Computed values

barium calcium tantalate in P$\bar{3}$m1, #164 by r²SCAN+SOC -> cell volume (Z = 1) 220.4 Å³
Ni$_5$Co$_2$Sn in I4/mmm, #139 by DFT (r2SCAN) -> unit-cell volume (Z = 2) 186.2 Å³, volume per atom 11.63 Å³
Mg$_4$S$_2$SeTe in Pm, #6 by DFT (PBEsol) -> unit cell volume (8 atoms) 206.5 Å³
W$_2$Se$_3$Te in P3m1, #156 by rev-vdW-DF2 -> unit cell volume (6 atoms) 130.4 Å³
Ba$_2$SrPb$_2$Sn$_4$ in C2/m, #12 by r²SCAN+rVV10 -> unit cell volume (Z = 2) 629.3 Å³
VSiGe in P3212 by DFT (r2SCAN) -> cell volume 121.0 Å³, number of formula units Z 3
Cd$_2$TeS in I$\bar{4}$2d, #122 by DFT (r2SCAN) -> unit cell volume (16 atoms) 478.7 Å³
cesium selenocyanate in R3m, #160 by r²SCAN+rVV10 -> volume of the unit cell (hexagonal axes, Z = 3) 426.5 Å³
MoP in P-6m2 by PET-OMat-S (machine-learned potential) -> volume of the conventional unit cell 29.00 Å³, number of atoms in the cell 2
GeInSbS4 in I-4m2 by DFT (PBE) -> unit-cell volume 317.7 Å³, number of formula units Z 2
CdI$_3$ in C2, #5 by hybrid DFT (HSE06) (remark: doubtful: it relaxed to a cell whose proportions differ from the given one's by over 8%) -> volume of the conventional unit cell 827.9 Å³, number of atoms in the cell 16
CsLaCuTe3 in C2/m by r²SCAN+rVV10 -> unit cell volume (Z = 4) 840.5 Å³, volume per atom 35.02 Å³
A15 Cr$_3$Ga in Pm$\bar{3}$n, #223 by r²SCAN0 -> conventional cell volume 125.4 Å³, number of atoms in the cell 8
MnCu$_2$Al Heusler alloy by hybrid DFT (HSE06) -> cell volume V (Z = 4) 217.5 Å³
Cd$_2$SiGeP$_4$ in I$\bar{4}$, #82 by MS1 -> unit cell volume (16 atoms) 351.4 Å³
Cs$_2$BiGaBr$_6$ in I4/m, #87 by r²SCAN+rVV10 -> unit-cell volume (Z = 2) 742.8 Å³
Lu3Os2Ga9 in Immm by DFT (r2SCAN) -> unit cell volume (28 atoms) 477.7 Å³
YNiCuSi$_2$ in I$\bar{4}$m2, #119 by r²SCAN+rVV10 -> cell volume V (10 atoms) 150.4 Å³
HfTiB$_4$ in P6/mmm, #191 by MACE-MPA-0 (machine-learned potential) -> volume of the unit cell (6 atoms) 56.02 Å³
Cd$_2$SSe in R$\bar{3}$m, #166 by DFT (r2SCAN) -> volume of the conventional unit cell (hexagonal axes) 260.1 Å³, number of atoms in the cell 12
Fe2CoPt in Cmcm by DFT (PBEsol) -> cell volume (Z = 4) 195.1 Å³
In3AlS6 in R3 by MACE-MPA-0 (machine-learned potential) -> cell volume (hexagonal axes) 639.2 Å³, number of atoms in the cell 30
W$_3$ZrS$_6$Te$_2$ in Imm2, #44 by rVV10 -> volume of the unit cell 519.9 Å³, number of atoms in the cell 24
TiAuIn$_2$ in P4/mmm, #123 by DFT (r2SCAN) -> cell volume V 76.69 Å³, number of atoms in the cell 4